First-principles data

[r²SCAN+rVV10 with HSE06 band edges] NaKTe [#62], V_{Te} defect, in the growth that favours it most (remark: further charges may be stable): formation energy with Fermi level in mid gap = 0.11 eV
[DFT (r2SCAN)] ScLu3Sb4 [#221], +1.5% uniaxial strain along [111]: calculated band gap = 0.00 eV